formula  symmetry  functional  result
wurtzite GaSb  P63mc  DFT-PBEsol  cell volume (Z = 2) 114.0 Å³
Bi2Ge2O7  #12  DFT-PBEsol  cell volume (Z = 2) 326.8 Å³; volume per atom 14.85 Å³
HfTi5C5  #12  DFT-PBEsol  cell volume (22 atoms) 248.6 Å³
SrMg3C8  #8  DFT-r2SCAN  cell volume (24 atoms) 333.8 Å³
sillimanite (Al2SiO5)  Pnma  DFT-r2SCAN  cell volume 332.2 Å³; number of formula units Z 4
ZnSiAsP  Cc  DFT-r2SCAN  cell volume (16 atoms) 322.1 Å³; volume per atom 20.13 Å³
Na2GeSeTe  P21/m  SevenNet-0 (machine-learned potential)  cell volume 295.5 Å³; number of formula units Z 2; volume per atom 29.55 Å³
c-Zr3N4  I-43d  DFT-HSE06  cell volume 306.0 Å³; number of formula units Z 4; volume per atom 10.93 Å³